trigonal MgPd$_{2}$Sn$_{2}$ (P-3m1, #164) (spin-orbit: if heavy) was studied in Ziman's formula (on r²SCAN's electron-phonon coupling, with PBEsol's spin-orbit correction), where its rise of the phonon-limited resistivity with temperature at 300 K in r2SCAN, with any correction for spin-orbit coupling equals 0.351 % per K. MgZnSeTe (R3m) (-0.8% biaxial strain in the (0001) plane) was studied in DFT-PBEsol, where its lowest optical phonon at the zone centre (negative if imaginary) equals 45.90 cm⁻¹. Within DFT-r2SCAN, CaLaGa3OS6 (P21) is found to have a static dielectric constant of 11. cubic Ba$_{2}$InTaO$_{6}$ (Fm-3m, #225) was studied in DFT-r2SCAN (remark: without LO-TO splitting), where its highest zone-center phonon frequency equals 817 cm⁻¹. Within DFT-r2SCAN, monoclinic Ca$_{2}$YMgSe$_{4}$ (P2/m, #10) is found to have a mean Bader basin volume (Ca) of 13.8 Å³, a mean Bader basin volume (Y) of 15.8 Å³, a mean Bader basin volume (Mg) of 6.4 Å³ and a mean Bader basin volume (Se) of 35.7 Å³. orthorhombic V$_{2}$CrC$_{2}$ (Cmc2$_{1}$, #36) was studied in DFT-r2SCAN, where its density equals 6.253 g/cm³, its mean distance to the nearest neighbour equals 1.986 Å, its lattice constant a equals 2.890 Å, its lattice constant c equals 7.055 Å, its mean distance from Cr to its 4 nearest neighbours equals 2.080 Å and its mean distance from V to its 4 nearest neighbours equals 2.054 Å. Conduction electrons in trigonal CaAl$_{2}$C$_{2}$ (P-3m1, #164) was studied in HSE06 with spin–orbit coupling, where its Seebeck coefficient at 900 K (doping 1e+18 per cm³) equals -657 μV/K, its Seebeck coefficient at 900 K (doping 1e+19 per cm³) equals -459 μV/K, its Seebeck coefficient at 900 K (doping 1e+20 per cm³) equals -264 μV/K and its Seebeck coefficient at 900 K (doping 1e+21 per cm³) equals -96 μV/K. NbH (Cccm) was studied in DFT-r2SCAN, where its plasma frequency equals 5.68 eV, its rms Fermi velocity equals 7.20 ×10⁵ m/s, its resistivity times mean free path equals 11.6 ×10⁻¹⁶ Ω m², its lowest plasma frequency equals 5.38 eV, its highest plasma frequency equals 5.93 eV and its resistivity times mean free path along best axis equals 10.7 ×10⁻¹⁶ Ω m². Within DFT-r2SCAN, monoclinic Sr$_{5}$Te$_{2}$S$_{2}$Se (C2/m, #12) is found to have a hole mass (harmonic mean over directions) of 0.483 m_e, a shear modulus (Hill average) of 27.67 GPa, a Young's modulus (Hill average) of 68.05 GPa, a highest zone-centre vibration of the computed cell of 200.8 cm⁻¹, an energy of mixing from Sr5S4Se and Sr5Te4Se in the C2/m structure of 33.47 meV/atom and a Poisson's ratio (Hill average) of 0.230. tetragonal ZnGa$_{2}$GeO$_{6}$ (P4/mmm, #123) was studied in MACE-MPA-0 (machine-learned potential), where its lowest optical phonon at the zone centre (negative if imaginary) equals -244.3 cm⁻¹. Within r²SCAN+rVV10, C15H11BrO2S (P-1) is found to have an electron mass (at 18° from the normal to the ac plane) of 4.7 m_e, an electron mass (at 12° from [1−11]) of 6.7 m_e and an electron mass (at 20° from [10−1]) of 18 m_e. monoclinic Ca$_{2}$LuRuO$_{6}$ (P2$_{1}$/c, #14) was studied in DFT-r2SCAN, where its elastic constant (C11) equals 247 GPa, its elastic constant (C12) equals 135 GPa, its elastic constant (C13) equals 86.5 GPa, its elastic constant (C22) equals 285 GPa, its elastic constant (C23) equals 85.2 GPa and its elastic constant (C33) equals 295 GPa.